Simulation summary

Compound  Symmetry  lab value  Functional  Vibrational entropy (50 K) [J/(mol K)]  Vibrational entropy (100 K) [J/(mol K)]  Vibrational entropy (200 K) [J/(mol K)]  Vibrational entropy (298 K) [J/(mol K)]  Vibrational entropy (600 K) [J/(mol K)]  Vibrational entropy (1000 K) [J/(mol K)]
zincblende CoN  -  -  r2SCAN  2.6  10.4  25.8  39.2  68.8  93.0
MoPt2-type WPt₂  -  -  r2SCAN  10.8  39.9  83.7  111.9  163.2  201.3
gamma-In2Se3  P61  In2Se3 (SOL-A): standard entropy 48.1 cal/(mol K) (298 K)  r2SCAN+rVV10  36.5  87.0  159.0  205.5  291.0  354.5
Sr(OH)Br  C2/m  -  r2SCAN  18.4  45.6  87.6  117.2  176.0  222.0